When Rb₄ScPu₃Se₈ (R-3m) is calculated with r2SCAN+rVV10, the formation enthalpy is -1.83 eV atom⁻¹. When Co₃Si (Pm-3m) (FM) is calculated with MS1 (remark: doubtful), the formation enthalpy is -0.26 eV atom⁻¹. When C10H16Cl4N6Pd (P-1) is calculated with r2SCAN+rVV10, the formation enthalpy is -0.30 eV atom⁻¹. When Sc₆SnS₄ (Cmcm) is calculated with r²SCAN, the formation enthalpy is -1.72 eV atom⁻¹. We ran PET-OMAD-S (machine-learned potential) on SnGeS2 (R-3m) and found that its formation enthalpy is -0.36 eV atom⁻¹. When Al₄N₃P (P3m1) is calculated with PBEsol, the formation enthalpy is -1.01 eV atom⁻¹. We ran LDA on GeSc₄STe₆ (P-3m1) (remark: doubtful: it includes the strain energy of another functional's geometry) and found that its formation enthalpy is -1.07 eV atom⁻¹. We ran r²SCAN on CaCuAu₄Al₂ (R-3m) and found that its formation enthalpy is -0.45 eV atom⁻¹. We ran PBEsol on CaRhSi (P4/nmm) and found that its formation enthalpy is -0.87 eV atom⁻¹. We ran r2SCAN+rVV10 on Pd5PtSe12 (C2/m) and found that its formation enthalpy is -0.33 eV atom⁻¹. When Al5InGa2Te4Se4 (Pm) is calculated with r2SCAN+D4 (remark: doubtful: it includes the strain energy of another functional's geometry), the formation enthalpy is -0.56 eV atom⁻¹. We ran r²SCAN on Sc2MgBi (P4/mmm) and found that its formation enthalpy is -0.41 eV atom⁻¹. We ran PBEsol on Sr₂Zn₃ (P-3m1) and found that its formation enthalpy is -0.16 eV atom⁻¹. We ran r2SCAN+U on MgNiPuO₆ (C2/c) and found that its formation enthalpy is -1.99 eV atom⁻¹. When Hf₂IrCuSn₂ (P-4m2) is calculated with r²SCAN, the formation enthalpy is -0.64 eV atom⁻¹. When Bi2SeS2 (R-3m) is calculated with r2SCAN+D4, the formation enthalpy is -0.41 eV atom⁻¹.